First-principles data

1. Ta4Cu2Ni (Cmmm): LDA unit-cell volume (14 atoms) 201.4 Å³
2. Ta2Nb3Pt (Cmmm): PBEsol unit cell volume (Z = 2) 204.6 Å³
3. Tl2MoSe4 (Pnma): r2SCAN+rVV10 unit cell volume (Z = 4) 839.2 Å³
4. InTiTaO6 (P21/c): HSE06 unit cell volume (36 atoms) 412.2 Å³
5. CuPdP (F-43m): vdW-DF-cx unit-cell volume (12 atoms) 174.5 Å³, volume per atom 14.54 Å³
6. Cd4SeTe3 (R3m): PBE unit cell volume (hexagonal axes) 835.3 Å³, number of formula units Z 3
7. CaLaCu4 (Imm2): HSE06 cell volume 240.3 Å³, number of formula units Z 2
8. YLuVAsO8 (I-4m2): PET-OMAD-S (machine-learned potential) cell volume (Z = 2) 314.0 Å³
9. SnCl4·5H2O (C2/c): r2SCAN+rVV10 volume of the unit cell 977.6 Å³, number of atoms in the cell 80
10. CoNi2O3 (P-3m1): MACE-MPA-0 (machine-learned potential) unit-cell volume 59.05 Å³, number of formula units Z 1
11. Ca3PbSe4 (P4/mmm): PBEsol cell volume V 210.3 Å³, number of formula units Z 1
12. SrPd2GeP (I4mm): MACE-MPA-0 (machine-learned potential) conventional cell volume 190.9 Å³, number of atoms in the cell 10
13. NiSnI6 (R3): rev-vdW-DF2 cell volume (hexagonal axes) 847.7 Å³, number of formula units Z 3
14. Rh4Ni (C2/m): r2SCAN (remark: doubtful) unit cell volume 132.2 Å³, number of formula units Z 2
15. Sr2ThZrN4 (P2/m): r2SCAN unit-cell volume (Z = 1) 131.3 Å³
16. ScAlSn (I4/mmm): PBEsol unit cell volume (12 atoms) 246.4 Å³